We ran DFT (r2SCAN) on TaZn2Ag3O6 (#12) and found that its volume of the conventional unit cell is 312.2 Å³ and its number of atoms in the cell is 24.
When vanadium dioxide (#60) is calculated with DFT (PBEsol), the volume of the conventional unit cell is 114.0 Å³ and the number of atoms in the cell is 12.
We ran r²SCAN+rVV10 on SnZn3O5 (#31) and found that its volume of the conventional unit cell is 210.6 Å³ and its number of formula units Z is 2.
When RuC53 (F-43m) is calculated with hybrid DFT (HSE06), the volume of the conventional unit cell (Z = 4) is 1253 Å³ and the volume per atom is 5.800 Å³.
We ran DFT (r2SCAN) on Rh4Sc4Y5 (#87) and found that its volume of the conventional unit cell (Z = 2) is 593.8 Å³.
When Ga6InP4Sb3 (#8) is calculated with r²SCAN+rVV10, the volume of the conventional unit cell is 673.8 Å³ and the number of formula units Z is 2.
We ran AM05 on CoGe2 (Cmce) and found that its volume of the conventional unit cell (24 atoms) is 336.5 Å³.
When K2RbFrCl4 (#10) is calculated with rSCAN, the volume of the conventional unit cell (8 atoms) is 285.1 Å³.
We ran DFT (r2SCAN) on FeRe2B2 (#71) and found that its volume of the conventional unit cell is 99.80 Å³, its number of atoms in the cell is 10 and its volume per atom is 9.980 Å³.
When Na2LiScO2(N3)2 (C2/m) is calculated with r²SCANh, the volume of the conventional unit cell (Z = 2) is 273.6 Å³.
When WMoP2I2 (Pmc21) is calculated with r²SCAN+D3(BJ), the volume of the conventional unit cell (12 atoms) is 269.4 Å³.
When lead chlorofluoride (#62) is calculated with DFT (r2SCAN), the volume of the conventional unit cell (12 atoms) is 251.5 Å³.
When IrRh2Se6 (#12) is calculated with DFT (r2SCAN), the volume of the conventional unit cell is 347.8 Å³ and the number of atoms in the cell is 18.
When HgNbO3 (C2/m) is calculated with r²SCAN+D4, the volume of the conventional unit cell (20 atoms) is 345.4 Å³.
When PbTiSe (#129) is calculated with DFT (r2SCAN), the volume of the conventional unit cell (Z = 2) is 131.8 Å³ and the volume per atom is 21.97 Å³.
We ran DFT (r2SCAN) on Mn2BiSe4 (#63) and found that its volume of the conventional unit cell (Z = 4) is 633.1 Å³ and its volume per atom is 22.61 Å³.
When AuC4N3 (#46) is calculated with r²SCAN+D3(BJ) (remark: doubtful: it relaxed to a cell whose proportions differ from the given one's by over 8%), the volume of the conventional unit cell is 475.2 Å³, the number of formula units Z is 4 and the volume per atom is 14.85 Å³.
We ran DFT (r2SCAN) on AlInTe2 (#140) and found that its volume of the conventional unit cell is 500.8 Å³ and its number of formula units Z is 4.
We ran DFT (PBEsol) on CeFe2Al3 (P6/mmm) (remark: doubtful) and found that its volume of the conventional unit cell (Z = 1) is 95.80 Å³ and its volume per atom is 15.97 Å³.
When Ga2In3P5 (#8) is calculated with DFT (PBEsol), the volume of the conventional unit cell is 464.8 Å³ and the number of formula units Z is 2.
We ran r²SCAN+rVV10 on scandium pyrogermanate (#11) and found that its volume of the conventional unit cell (22 atoms) is 260.3 Å³.
When VTaNb (#74) is calculated with MS0, the volume of the conventional unit cell is 200.6 Å³ and the number of formula units Z is 4.
When Ga2SeTe2 (Cc) is calculated with PET-MAD-S 1.6 (machine-learned potential), the volume of the conventional unit cell is 601.9 Å³ and the number of formula units Z is 4.
We ran DFT (PBEsol) on WTeMoO9 (#10) and found that its volume of the conventional unit cell is 177.8 Å³ and its number of atoms in the cell is 12.